Compound, Space group, Theory, Total spin moment per formula unit [μB]
monoclinic Ge5 S1 Se4, Cm, r2SCAN meta-GGA, 0.00
tetragonal Mg1 O4 Ti2, P41, r²SCAN+U, 0.00
marcasite FeTe2, Pnnm, MS2, 0.00
trigonal C2 N1 Ta6, P312, r2SCAN meta-GGA, 0.00